DFT results

When PbZn<sub>3</sub>Te<sub>4</sub> (P-43m) is calculated with DFT-HSE06, the formation energy per atom is -0.43 eV per atom.

When Sr<sub>2</sub>Pt<sub>4</sub>InSb<sub>3</sub> (P-4m2) is calculated with DFT-r2SCAN, the formation energy per atom is -0.87 eV per atom.

When WPt (Pmma) is calculated with DFT (LDA), the formation energy per atom is -0.28 eV per atom.

We ran rev-vdW-DF2 on A-type dipraseodymium trioxide and found that its formation energy per atom is -3.46 eV per atom. Measurements on it find a formation enthalpy of -1820 kJ/mol (A-type hexagonal, 298 K).

We ran DFT-r2SCAN on Ti4Co5Al (P4/mmm) and found that its formation energy per atom is -0.44 eV per atom.

We ran DFT-r2SCAN on VPd<sub>2</sub> (Immm) and found that its formation energy per atom is -0.32 eV per atom.

When Ge2Si2IBr (P3m1) is calculated with rev-vdW-DF2, the formation energy per atom is -0.18 eV per atom.

We ran r²SCAN+rVV10 on a random alloy of Pb0.743Ge0.257Te (Fm-3m) (remark: The cell didn't keep the structure that is given, since the atoms of one kind of site moved 0.10 Å together, so its values are those of a distorted form) and found that its formation energy per atom is -0.35 eV per atom.

When Ga<sub>2</sub>BiO<sub>5</sub> (C2/c) is calculated with AM05 (remark: doubtful: it includes the strain energy of another functional's geometry), the formation energy per atom is -1.39 eV per atom.

We ran r²SCAN+rVV10 on La<sub>6</sub>As<sub>5</sub> (C2/m) and found that its formation energy per atom is -1.65 eV per atom.

We ran DFT-r2SCAN on TiO2 (Pmmn) (remark: doubtful: two programs disagree under PBEsol) and found that its formation energy per atom is -3.27 eV per atom. Experiment gives TiO2 (rutile, P42/mnm) a formation enthalpy of -218 kcal/mol (298 K).

When Sr8Y (I4/mmm) is calculated with DFT-r2SCAN, the formation energy per atom is 0.09 eV per atom.

We ran DFT-r2SCAN on Rb2Tl2V2O7 (P-3m1) and found that its formation energy per atom is -2.20 eV per atom.

We ran SCAN+rVV10 on NaBiHf2O6 (Imm2) and found that its formation energy per atom is -2.95 eV per atom.

When W<sub>2</sub>Si (Fddd) is calculated with DFT-r2SCAN, the formation energy per atom is -0.16 eV per atom.

We ran DFT-PBEsol on Ni<sub>2</sub>TaPO<sub>7</sub> (Cm) (remark: not the ground state) and found that its formation energy per atom is -1.80 eV per atom.

When Ta<sub>5</sub>WRu<sub>4</sub> (P4/mmm) is calculated with PET-OMat-S (machine-learned potential), the formation energy per atom is -0.28 eV per atom.

We ran DFT-r2SCAN on a random alloy of YSi0.733Ga0.267 (Cmcm) and found that its formation energy per atom is -0.88 eV per atom.

When CaAuIn (Pnma) is calculated with PET-OMAD-S (machine-learned potential), the formation energy per atom is -0.69 eV per atom.

When Pt<sub>3</sub>Se<sub>2</sub> (R32) is calculated with DFT-r2SCAN, the formation energy per atom is -0.10 eV per atom.

When LiPbYF6 (P-31c) is calculated with DFT-r2SCAN, the formation energy per atom is -3.45 eV per atom.

We ran r²SCAN+rVV10 on W3Te4 (R-3) and found that its formation energy per atom is -0.06 eV per atom.

We ran DFT-HSE06 on BeHgCdS3 (Imm2) and found that its formation energy per atom is -0.65 eV per atom.

We ran PET-OMAD-S (machine-learned potential) on Ge<sub>3</sub>Sn<sub>4</sub> (P-3m1) and found that its formation energy per atom is 0.11 eV per atom.

We ran SCAN+rVV10 on Sc4Sb3Se (Pm-3m) and found that its formation energy per atom is -1.23 eV per atom.

We ran OFR2 on cesium tetrafluoromanganate(II) (I4/mmm) (remark: doubtful: it includes the strain energy of another functional's geometry) and found that its formation energy per atom is -2.64 eV per atom.

When V5Si (Cmmm) is calculated with optB86b-vdW (remark: doubtful: it includes the strain energy of another functional's geometry), the formation energy per atom is -0.25 eV per atom.

When CuHg(SeO3)2 (P21/c) is calculated with DFT-r2SCAN, the formation energy per atom is -0.75 eV per atom.

We ran DFT (LDA) on AuGaTe<sub>2</sub> (I-42d) and found that its formation energy per atom is -0.20 eV per atom.

When CsGe (I41/acd) is calculated with DFT-r2SCAN, the formation energy per atom is -0.31 eV per atom.

When magnesium thioindate (I-42m) is calculated with DFT (LDA), the formation energy per atom is -0.88 eV per atom.

When Pt<sub>3</sub>CTe (P-3) is calculated with r²SCAN+rVV10, the formation energy per atom is 0.02 eV per atom.